compound	symmetry	theory	calculated band gap [eV]
triclinic Cl6 N1 Y3	P1̄	HSE	4.96